Calculated properties

According to r²SCAN, HfZrSeS5 (No. 6) has an incompressibility of 30 GPa.
According to r2SCAN+U, MgVSiO5 (No. 1) has an incompressibility of 130 GPa.
At the HSE level, SnSiO4 (No. 30) shows an incompressibility of 182 GPa.
According to r²SCAN, intermetallic Mg3Pd2PtGa3 (No. 189) has an incompressibility of 103 GPa.
At the r2SCAN+rVV10 level, C7H14BiNO2S2 (No. 4) shows an incompressibility of 14 GPa.
According to GGA-PBEsol, intermetallic Ru2PtPd (No. 123) has an incompressibility of 294 GPa.
At the GGA-PBEsol level, Hf3RuCN3 (No. 221) shows an incompressibility of 281 GPa.
At the r²SCAN level, Ba2AgZn2 (C2/m) shows an incompressibility of 26 GPa.